Simulation summary

C2/c Pd5B2(201) on R3c ZnSnO3(11-20) by r2SCAN+rVV10 with HSE06 band edges (remark: this method failed a lab check: a barrier's change between two metals on one substrate) => Schottky barrier height for electrons 0.0484 eV, Schottky barrier height for holes 3.10 eV
tetragonal zirconia(001)/cubic lead telluride (100) interface by r2SCAN+rVV10 => work of separation W_sep 0.39 J m⁻², shortest nearest-neighbour distance across the interface 2.69 Å, interfacial dipole 0.33 eV
silver lead bromide (AgPbBr₃) (Pm, monoclinic), -1.2% equibiaxial strain in (001) by r²SCAN => cell parameter a 5.949 Å, b-axis lattice constant 4.395 Å, crystal density 5.029 g/cc
Pt₃In₇ intermetallic (Im-3m, cubic) by r²SCAN => electrical resistivity at 300 K 14.0 μΩ-cm